Simulation summary

## alpha-Ti in P63/mmc, at 10 GPa
DFT (PBEsol) results
Debye temperature from elastic wave velocities: 402.3 K
measured: Ti (α, P63/mmc) at ambient pressure: Debye temperature = 420 K (calorimetric)

## hexagonal Li3P
DFT (PBEsol) results
Debye temperature from elastic wave velocities: 657.7 K